{"compound": "Ag2MgO2", "space_group": "P21/c", "method": "r²SCAN", "cell volume V [Å³]": 1065, "number of atoms in the cell": 80}
{"compound": "orthorhombic Rb3NbTeS3", "space_group": "Pnma", "method": "r2SCAN+rVV10", "cell volume V (32 atoms) [Å³]": 1100}